Simulation summary

Within DD-r2SCANH with spin-orbit coupling, K3InP2 (Ibam) is found to have a DD-r2SCANH minimum direct gap minus fundamental gap of 0.02 eV. Within DD-r2SCANH with spin-orbit coupling, Sr₅Ta₄O₁₅ (#164) is found to have a DD-r2SCANH minimum direct gap minus fundamental gap of 0.03 eV.